Crystal & Space group & Case & Method & Workfunction [eV] \\
\hline
Hf3SiN & No. 63 & (001) slab, outermost layer HfSi, subsurface Hf & r2SCAN meta-GGA & 3.82 \\
Heusler Pd2ZrSn & - & (100) slab, outermost layer ZrSn, subsurface 2 Pd & r2SCAN meta-GGA & 3.59 \\
Y12Ni6Sn & Im-3 & (110) surface, ending in YNi over 2 Y & r2SCAN meta-GGA & 3.29 \\
TaWAu & - & (100) surface slab, roughly 8 Å in thickness, outermost Au sites occupied by Ag & HISS & 4.05 \\
Au2SnBi & No. 59 & (100) slab, thickness t = 6.6 Å & HSE06 hybrid DFT & 4.47 \\
Fe6AlSi & No. 123 & (001) slab, outermost layer FeSi, subsurface 2 Fe & r2SCAN meta-GGA & 4.56 \\
Zr3C2O & C2/m & (001) surface, ending in half a plane of CO2 over 3 Zr & r2SCAN meta-GGA & 4.47 \\
inverse Heusler Fe2CoSi & - & (110) slab, outermost layer Fe2CoSi, subsurface Fe2CoSi & r2SCAN meta-GGA & 4.78 \\